First-principles data

BaPd$_{4}$Ge$_{4}$ (barium palladium germanide) in I4/m by MACE-MPA-0 (machine-learned potential) => bulk modulus 79 GPa
B$_{2}$C$_{6}$F$_{8}$O$_{6}$Ru in I4/m by r2SCAN+rVV10 => energy above hull 47 meV/atom, cohesive energy 5.67 eV/atom, density 2.56 g/cm³